DFT results

We ran MACE-MPA-0 (machine-learned potential) on MoSi2-type AlAu2 and found that its unit cell volume (Z = 2) is 101.6 Å³. We ran DFT-PBE on InAgS (Cmme, no. 67) and found that its unit cell volume is 383.8 Å³ and its number of atoms in the cell is 12. When Rb4Ag3F10 (I4/mmm, no. 139) is calculated with DFT (r2SCAN), the unit cell volume (34 atoms) is 591.6 Å³ and the volume per atom is 17.40 Å³. When In5C3 (C2, no. 5) is calculated with DFT (r2SCAN), the unit cell volume (Z = 20) is 3307 Å³. When Ga4NAs3 (Pmm2) is calculated with DFT (r2SCAN), the unit cell volume is 155.3 Å³, the number of atoms in the cell is 8 and the volume per atom is 19.41 Å³. We ran DFT (r2SCAN) on OsSb (P63/mmc, no. 194) and found that its unit cell volume is 79.16 Å³ and its number of atoms in the cell is 4. When InGaSSe (R3m, no. 160) is calculated with DFT (LDA), the unit cell volume (hexagonal axes, 24 atoms) is 580.5 Å³. We ran MACE-MPA-0 (machine-learned potential) on Cs2CdSe2O6 (R-3m, no. 166) and found that its unit cell volume (hexagonal axes, 33 atoms) is 655.0 Å³. We ran hybrid DFT (HSE06) on Cu2HgSiSTeSe2 (Cm, no. 8) and found that its unit cell volume (16 atoms) is 370.3 Å³. When Cs2RbTaS2Se2 (P2) is calculated with DFT (r2SCAN), the unit cell volume is 610.0 Å³ and the number of formula units Z is 2. When HfW3Cl10 (R-3, no. 148) is calculated with r²SCAN+rVV10, the unit cell volume (hexagonal axes) is 2398 Å³ and the number of formula units Z is 6. We ran DFT (r2SCAN) on Pb2SnSSe2 (P-3m1, no. 164) and found that its unit cell volume (6 atoms) is 166.9 Å³. When Fe3Co (P4/mmm, no. 123) is calculated with DFT (r2SCAN), the unit cell volume (Z = 1) is 45.72 Å³ and the volume per atom is 11.43 Å³. We ran r²SCAN+rVV10 on GaCrSe3 (P-3m1) and found that its unit cell volume is 226.4 Å³, its number of atoms in the cell is 10 and its volume per atom is 22.64 Å³. When Mg2CdZnSe4 (Cm, no. 8) is calculated with DFT-PBEsol, the unit cell volume is 409.1 Å³ and the number of atoms in the cell is 16. We ran r²SCAN-L on TiMoNi2Al4 (Pmm2, no. 25) and found that its unit cell volume is 110.5 Å³, its number of formula units Z is 1 and its volume per atom is 13.81 Å³.